Calculated properties

| crystal | space group | system | method | remark | result |
|---|---|---|---|---|---|
| TiSi$_2$(010) [Fddd] deposited on GaSe(0001) [P6$_3$/mmc] | - | - | r2SCAN+rVV10 | this method failed a lab check: work of separation | work of separation W$_{sep}$ 0.32 J m-2 |
| In$_2$SrBa$_2$O$_6$ | I4/mmm, no. 139 | - | r2SCAN | - | electronic dielectric constant 4.14; ionic dielectric constant ε$_{ion}$ 16.7; refr. index 2.03; n$_{max}$ − n$_{min}$ 0.071; electronic zero-frequency reflectivity R(0) 0.116; electronic dipole polarizability 22.3 Å³ per formula unit |
| CoYP | P6$_3$/mmc, no. 194 | - | r2SCAN | - | Y 4d partial density of states at the Fermi level per eV per Y atom 0.38; Co 3d partial density of states at the Fermi level per eV per Co atom 0.75; P 3p partial density of states at the Fermi level per eV per P atom 0.21 |
| AlGa$_6$Mg | P4/mmm, no. 123 | P = 5 GPa | r2SCAN | - | volume 16 A^3/atom |